FrAgThS$_{3}$ [Cmcm, #63] was studied in r2SCAN+rVV10, where its absolute value of eQV_zz/h at the thorium nucleus equals 1211 MHz and its maximum thorium nuclear quadrupole resonance (NQR) frequency equals 331 MHz.
LaY5In3 [P63/mcm] was studied in r²SCAN, where its absolute value of eQV_zz/h at the indium nucleus equals 51.1 MHz and its maximum indium nuclear quadrupole resonance (NQR) frequency equals 8.02 MHz.
Within r2SCAN+U, BaDy$_{2}$CuO$_{5}$ [Pnma, #62] is found to have an absolute value of eQV_zz/h at the copper nucleus of 72.4 MHz and a maximum copper nuclear quadrupole resonance (NQR) frequency of 36.2 MHz.
Within r²SCAN, CaNi2Al10 [Cmcm] is found to have an absolute value of eQV_zz/h at the nickel nucleus of 3.38 MHz and a maximum nickel nuclear quadrupole resonance (NQR) frequency of 1.93 MHz.
Within r²SCAN, La$_{2}$CoInGa [P4/mmm, #123] is found to have an absolute value of eQV_zz/h at the cobalt nucleus of 153 MHz, a maximum cobalt nuclear quadrupole resonance (NQR) frequency of 32.8 MHz, a zz component of the In electric-field-gradient tensor in its principal axis system of -14.4 ×10²¹ V/m², an electric field gradient asymmetry η at the indium nucleus of 0.00, an absolute value of eQV_zz/h at the indium nucleus of 268 MHz and a maximum indium nuclear quadrupole resonance (NQR) frequency of 44.7 MHz.
Ca$_{2}$ScRh$_{4}$As$_{3}$ [P$\bar{4}$m2, #115] was studied in r²SCAN, where its absolute value of eQV_zz/h at the scandium nucleus equals 8.27 MHz and its maximum scandium nuclear quadrupole resonance (NQR) frequency equals 1.77 MHz.
La3Pd2PtSn3 [P-62m] was studied in r²SCAN, where its absolute value of eQV_zz/h at the palladium nucleus equals 254 MHz, its maximum palladium nuclear quadrupole resonance (NQR) frequency equals 76.1 MHz, its zz component of the Sn electric-field-gradient tensor in its principal axis system equals 9.17 ×10²¹ V/m² and its electric field gradient asymmetry η at the tin nucleus equals 0.64.
Sc5Cu2Bi [I4/mcm] was studied in r²SCAN, where its absolute value of eQV_zz/h at the bismuth nucleus equals 135 MHz and its maximum bismuth nuclear quadrupole resonance (NQR) frequency equals 22.5 MHz.
MoMnNi6 [P4/mmm] was studied in r²SCAN, where its absolute value of eQV_zz/h at the manganese nucleus equals 4.06 MHz and its maximum manganese nuclear quadrupole resonance (NQR) frequency equals 1.22 MHz.
RbBaPuO4 [I4mm] was studied in r2SCAN+U, where its absolute value of eQV_zz/h at the barium nucleus equals 45.5 MHz and its maximum barium nuclear quadrupole resonance (NQR) frequency equals 22.7 MHz.
Cu2ZrGe [Cmcm] was studied in r²SCAN, where its absolute value of eQV_zz/h at the zirconium nucleus equals 11.2 MHz, its maximum zirconium nuclear quadrupole resonance (NQR) frequency equals 3.09 MHz, its zz component of the Ge electric-field-gradient tensor in its principal axis system equals 9.09 ×10²¹ V/m², its electric field gradient asymmetry η at the germanium nucleus equals 0.48, its absolute value of eQV_zz/h at the germanium nucleus equals 43.1 MHz and its maximum germanium nuclear quadrupole resonance (NQR) frequency equals 7.04 MHz.
Ta$_{6}$NbAl [Cmmm, #65] was studied in r²SCAN, where its absolute value of eQV_zz/h at the aluminum nucleus equals 2.45 MHz and its maximum aluminum nuclear quadrupole resonance (NQR) frequency equals 0.693 MHz.
Ca$_{2}$NiCu$_{3}$Ge$_{4}$ [P$\bar{4}$m2, #115] was studied in r²SCAN, where its absolute value of eQV_zz/h at the nickel nucleus equals 0.812 MHz and its maximum nickel nuclear quadrupole resonance (NQR) frequency equals 0.406 MHz.
Within r2SCAN+rVV10, K$_{4}$Ru$_{2}$OCl$_{10}$ (tetrapotassium decachloro-μ-oxodiruthenate) [I4/mmm, #139] is found to have an absolute value of eQV_zz/h at the oxygen nucleus of 0.819 MHz and a maximum oxygen nuclear quadrupole resonance (NQR) frequency of 0.246 MHz.
Ba$_{3}$LaIrO$_{6}$ [R$\bar{3}$c, #167] was studied in r²SCAN, where its absolute value of eQV_zz/h at the lanthanum nucleus equals 195 MHz, its maximum lanthanum nuclear quadrupole resonance (NQR) frequency equals 41.8 MHz, its zz component of the O electric-field-gradient tensor in its principal axis system equals 9.19 ×10²¹ V/m², its electric field gradient asymmetry η at the oxygen nucleus equals 0.17, its absolute value of eQV_zz/h at the oxygen nucleus equals 5.69 MHz and its maximum oxygen nuclear quadrupole resonance (NQR) frequency equals 1.70 MHz.
ScPdAs [P6$_{3}$mc, #186] was studied in r²SCAN, where its absolute value of eQV_zz/h at the arsenic nucleus equals 42.0 MHz and its maximum arsenic nuclear quadrupole resonance (NQR) frequency equals 21.0 MHz.
LaMn$_{2}$Al$_{2}$C [P4/mmm, #123] was studied in r²SCAN, where its absolute value of eQV_zz/h at the manganese nucleus equals 45.4 MHz, its maximum manganese nuclear quadrupole resonance (NQR) frequency equals 13.6 MHz, its zz component of the Al electric-field-gradient tensor in its principal axis system equals -0.06 ×10²¹ V/m², its electric field gradient asymmetry η at the aluminum nucleus equals 0.00, its absolute value of eQV_zz/h at the aluminum nucleus equals 0.221 MHz and its maximum aluminum nuclear quadrupole resonance (NQR) frequency equals 0.066 MHz.
AuCa2SrN [#123] was studied in r²SCAN, where its absolute value of eQV_zz/h at the calcium nucleus equals 11.2 MHz, its maximum calcium nuclear quadrupole resonance (NQR) frequency equals 2.40 MHz, its zz component of the N electric-field-gradient tensor in its principal axis system equals 0.50 ×10²¹ V/m², its electric field gradient asymmetry η at the nitrogen nucleus equals 0.00, its absolute value of eQV_zz/h at the nitrogen nucleus equals 0.246 MHz and its maximum nitrogen nuclear quadrupole resonance (NQR) frequency equals 0.184 MHz.
Within r²SCAN, MgPdGa [Pnma, #62] is found to have an absolute value of eQV_zz/h at the palladium nucleus of 46.1 MHz, a maximum palladium nuclear quadrupole resonance (NQR) frequency of 13.0 MHz, a zz component of the Ga electric-field-gradient tensor in its principal axis system of -5.41 ×10²¹ V/m², an electric field gradient asymmetry η at the gallium nucleus of 0.80, an absolute value of eQV_zz/h at the gallium nucleus of 22.4 MHz and a maximum gallium nuclear quadrupole resonance (NQR) frequency of 12.3 MHz.
BaSrMgAs$_{2}$ [Cmc2$_{1}$, #36] was studied in r2SCAN+rVV10, where its absolute value of eQV_zz/h at the strontium nucleus equals 31.9 MHz, its maximum strontium nuclear quadrupole resonance (NQR) frequency equals 5.32 MHz, its zz component of the Mg electric-field-gradient tensor in its principal axis system equals -0.83 ×10²¹ V/m², its electric field gradient asymmetry η at the magnesium nucleus equals 0.73, its absolute value of eQV_zz/h at the magnesium nucleus equals 3.99 MHz and its maximum magnesium nuclear quadrupole resonance (NQR) frequency equals 1.10 MHz.
CuGaAl$_{4}$Se$_{8}$ [P$\bar{4}$2m, #111] was studied in r²SCAN, where its absolute value of eQV_zz/h at the gallium nucleus equals 2.48 MHz, its maximum gallium nuclear quadrupole resonance (NQR) frequency equals 1.24 MHz, its zz component of the Al electric-field-gradient tensor in its principal axis system equals -1.82 ×10²¹ V/m², its electric field gradient asymmetry η at the aluminum nucleus equals 0.46, its absolute value of eQV_zz/h at the aluminum nucleus equals 6.44 MHz and its maximum aluminum nuclear quadrupole resonance (NQR) frequency equals 1.86 MHz.
Within r²SCAN, Mg$_{4}$ZnTa$_{3}$N$_{8}$ [R$\bar{3}$m, #166] is found to have an absolute value of eQV_zz/h at the tantalum nucleus of 773 MHz and a maximum tantalum nuclear quadrupole resonance (NQR) frequency of 162 MHz.
BaGa2Sn3 [P6/mmm] was studied in r²SCAN, where its absolute value of eQV_zz/h at the gallium nucleus equals 6.04 MHz, its maximum gallium nuclear quadrupole resonance (NQR) frequency equals 3.02 MHz, its zz component of the Sn electric-field-gradient tensor in its principal axis system equals 7.14 ×10²¹ V/m² and its electric field gradient asymmetry η at the tin nucleus equals 0.46.
Within r²SCAN, Sr$_{2}$Sc$_{4}$As$_{3}$O$_{2}$ [I4/mmm, #139] is found to have an absolute value of eQV_zz/h at the scandium nucleus of 23.8 MHz, a maximum scandium nuclear quadrupole resonance (NQR) frequency of 4.86 MHz, a zz component of the O electric-field-gradient tensor in its principal axis system of -0.39 ×10²¹ V/m², an electric field gradient asymmetry η at the oxygen nucleus of 0.00, an absolute value of eQV_zz/h at the oxygen nucleus of 0.243 MHz and a maximum oxygen nuclear quadrupole resonance (NQR) frequency of 0.073 MHz.